Calculations on O replacing S in rock-salt scandium monosulfide (space group Fm-3m) (1 in 16) with HSE06 hybrid DFT yield a substitution energy of -0.71 eV.
Calculations on hole self-trapping in PtSiSb (space group Pbca) with r2SCAN meta-GGA (remark: no self-trapped carrier was found) yield a trapping energy of 0.00 eV.
Calculations on Cu substituting for Ni in NbIrNiZn (space group I-4m2) (1 in 8) with DFT (PBEsol) (remark: doubtful: the average over energy may be far from the value at the Fermi level itself, and can even change the other way) yield a density of states within about 0.4 eV of the Fermi level of 0.584 states/eV per atom.
With r2SCAN meta-GGA, we obtain for a NdNi4Ga6(21-31) slab (space group P-6m2) (no spin) a surface energy of 1.44 J/m2.
Calculations on La6Ge3S14 (space group P3) with r2SCAN meta-GGA yield an elastic constant (C11) of 102 GPa, an elastic constant (C12) of 39.5 GPa, an elastic constant (C13) of 48.8 GPa, an elastic constant (C33) of 98.6 GPa, an elastic constant (C44) of 35.3 GPa and an elastic constant (C14) of 0.5 GPa.
With r2SCAN+rVV10 with HSE06 band edges, we obtain for Cl replacing S in MgPSeS2 (space group C2/m) (in the growth that favours it most) a formation energy with Fermi level at valence band top (charge +1) of 0.07 eV, a formation energy with Fermi level at valence band top (charge 0) of 1.52 eV and a formation energy with Fermi level at valence band top (charge -1) of 3.34 eV.
Calculations on Fe2GaAl (space group I4/mmm) with r2SCAN meta-GGA yield an interband ε2 (3 eV) of 13 and an interband ε2 (5 eV) of 10.
With r2SCAN+rVV10, we obtain for ordered BaSe0.25S0.75 (space group Cmmm) an elastic constant (C11) of 77.3 GPa, an elastic constant (C12) of 16.0 GPa, an elastic constant (C13) of 41.5 GPa, an elastic constant (C22) of 103 GPa, an elastic constant (C23) of 16.2 GPa and an elastic constant (C33) of 77.3 GPa.
With r2SCAN+rVV10, we obtain for Ac4CoCl5 (space group Immm) a sizes of spin moments (with spin-orbit coupling, Co) of 1.00 μB.
With r2SCAN+rVV10 with HSE06 band edges, we obtain for an Al vacancy in Sr2YAlTe5 (space group Cmc2_1) a transition level above valence band (+2/+1) of 0.12 eV, a transition level below conduction band (+2/+1) of 1.64 eV, a transition level above valence band (+1/-1) of 0.52 eV, a transition level below conduction band (+1/-1) of 1.24 eV, a transition level above valence band (-1/-2) of 1.13 eV and a transition level below conduction band (-1/-2) of 0.64 eV.
Calculations on tetragonal calcium manganite with r2SCAN + spin-orbit coupling yield a magnetic anisotropy constant of 0.15 MJ/m³ and a magnetic anisotropy energy of 0.048 meV per magnetic atom.
Calculations on SrNi4P6 (space group C2/c) with r2SCAN meta-GGA yield an electron density of states mass of 0.67 m_e, an effective density of conduction states at 300 K of 1.4e+19 per cm³, a distance to the next conduction band of 0.35 eV, a hole mass of 0.62 m_e, a hole density of states mass of 1.9 m_e and an effective density of valence states at 300 K of 6.5e+19 per cm³.
With DFT-LDA, we obtain for Ba3Bi2S7 (space group I4/mmm) (remark: doubtful: it includes the strain energy of another functional's geometry) a formation energy of -1.28 eV/atom.
Calculations on ZrSi2 on InAlAs2(001) with r2SCAN meta-GGA yield an interface energy of -0.05 J/m².
With r2SCAN meta-GGA, we obtain for RbRu2(P2O7)2 (space group P-1) a mean Bader basin volume (Rb) of 23.9 Å³, a mean Bader basin volume (Ru) of 11.4 Å³, a mean Bader basin volume (P) of 2.8 Å³ and a mean Bader basin volume (O) of 14.7 Å³.
With SCAN+rVV10, we obtain for ZrNbC (space group P3m1) (3 + 3 superlattice) a formation energy of -0.61 eV/atom.
With r2SCAN+rVV10 with HSE06 band edges, we obtain for a H interstitial defect in trigonal antimony triiodide (in the growth that favours it most) a formation energy with Fermi level in mid gap of 1.79 eV.
Calculations on Zn2Pt3O8 (space group C2/m) with r2SCAN meta-GGA yield a static dielectric constant of 11.1.
Calculations on a randomly substituted solid solution of Zn0.5Mg0.5V2O4 (space group I4_1/a) with r2SCAN+U yield a mean sizes of spin moments in atomic spheres (V) of 1.50 μB.
With r2SCAN meta-GGA, we obtain for YIn(AsO4)2 (space group I-4m2) a field gradient Vzz (Y) of 0.79 ×10²¹ V/m², a field gradient's asymmetry (Y) of 0.00, a field gradient Vzz (In) of -1.76 ×10²¹ V/m², a field gradient's asymmetry (In) of 0.00, a quadrupole coupling size (In) of 32.9 MHz and a highest NQR line (In) of 5.48 MHz.
Calculations on FrTl2NbS4 (space group I-42m) (-0.8% uniaxial strain along [110]) with PET-MAD-S 1.6+D3(BJ) (machine-learned potential) yield a volume of 31.6 Å³/atom.
With r2SCAN meta-GGA, we obtain for Sc5Hf (space group Amm2) a net spin moment (with spin-orbit coupling) of 2.64 μB per formula unit.
Calculations on TiGeSi (space group Cmcm) with r2SCAN meta-GGA yield an interband ε2 (3 eV) of 22 and an interband ε2 (5 eV) of 18.
With r2SCAN meta-GGA, we obtain for NaLi2PS4 (space group I-42m) a calculated least direct gap of 2.85 eV.
Calculations on the (001) surface of NbRh8 (space group I4/mmm) (3.8 Å film) with DFT (PBEsol) yield a work function of 5.06 eV.
With HSE06 with r2SCAN's spin-orbit shift, we obtain for BiClTe on WSi2N4 a calculated lower sheet's gap of 2.73 eV.
Calculations on CaCuGe2O6 (space group C2/c) with r2SCAN and HSE06 yield an electronic permittivity of 3.43, an ionic permittivity of 6.73, a refractive index of 1.85, a birefringence of 0.075, a reflectance below the gap of 0.089 and an electronic polarisability of 12.8 Å³ per formula unit.
With r2SCAN meta-GGA, we obtain for ScCoCuIn (space group F-43m) a largest spin moment within a sphere of 1.71 μB.
With r2SCAN+rVV10, we obtain for K3TaTeSe3 (space group R3m) an electron density of states mass of 2.3 m_e, an effective density of conduction states at 300 K of 8.8e+19 per cm³, a distance to the next conduction band of 0.00 eV, a hole mass of 1.5 m_e, a hole density of states mass of 3.2 m_e and an effective density of valence states at 300 K of 1.4e+20 per cm³.
Calculations on ordered Cs0.5Li0.5ZnBr3 (space group C2/c) with r2SCAN+rVV10 yield an energy above hull of 60 meV/atom, a cohesive energy of 2.81 eV/atom and a density of 3.59 g/cm³.
With r2SCAN+rVV10, we obtain for C6H11N3O3 (space group P2_1) a mean Bader charge (C) of 0.79 e, a mean Bader charge (H) of 0.20 e, a mean Bader charge (O) of -1.26 e and a mean Bader charge (N) of -1.05 e.
With r2SCAN+rVV10, we obtain for amorphous Se0.8Ge0.1Te0.1 (remark: a learned potential made the glass) a mean Born charge (Ge) of 2.46 e, a mean Born charge (Se) of -0.39 e and a mean Born charge (Te) of 0.76 e.